DFT results

Compound	Symmetry	Case	Functional	Isotopically pure lattice thermal conductivity [W m-1 K-1]	C_V per unit volume [MJ/(m³ K)]	Heat-capacity-weighted mean anharmonic linewidth relative to frequency (%)	Cubic anharmonic force as a percentage of the harmonic force at classical thermal displacements
Gd3Sc5O12	Ia-3d	at a temperature of 300 K	r2SCAN	2.5	2.45	3.8	15